Calculations on the point defect Al$_{\mathrm{i}}$ in orthorhombic Al$_2$Mo$_3$O$_{12}$ (in the growth regime where the defect forms most readily) with r²SCAN with HSE06 band edges (remark: further charges may be stable) yield a formation energy (charge +3, Fermi level at VBM) of -4.82 eV, a formation energy (charge +2, Fermi level at VBM) of -2.88 eV, a formation energy (charge +1, Fermi level at VBM) of 1.03 eV and a formation energy (charge 0, Fermi level at VBM) of 4.80 eV.

Calculations on the point defect N$_{\mathrm{O}}$ in Bi$_2$Al$_4$O$_9$ (space group Pbam) (4g position, fractional coordinates 0.14, 0.07, 0, growth environment where the defect forms most readily) with r²SCAN with HSE06 band edges (remark: further charges may be stable) yield a formation energy (charge +3, Fermi level at VBM) of 2.87 eV, a formation energy (charge +2, Fermi level at VBM) of 2.51 eV, a formation energy (charge +1, Fermi level at VBM) of 3.20 eV, a formation energy (charge 0, Fermi level at VBM) of 3.86 eV and a formation energy (charge -1, Fermi level at VBM) of 5.58 eV.

With r²SCAN+rVV10 with HSE06 band edges, we obtain for Se on Cd's site in MgCdSe2 (space group P3m1) (in the growth that favours it most) (remark: further charges may be stable) a formation energy (charge +2, Fermi level at VBM) of 0.74 eV, a formation energy (charge +1, Fermi level at VBM) of 1.03 eV, a formation energy (charge 0, Fermi level at VBM) of 1.75 eV, a formation energy (charge -1, Fermi level at VBM) of 3.58 eV and a formation energy (charge -2, Fermi level at VBM) of 5.39 eV.

With r²SCAN with HSE06 band edges, we obtain for the point defect H$_{\mathrm{i}}$ in AgCuAl$_2$S$_4$ (space group I$\bar{4}$2m) (in the growth regime where the defect forms most readily) a formation energy (charge +1, Fermi level at VBM) of 0.76 eV and a formation energy (charge -1, Fermi level at VBM) of 3.19 eV.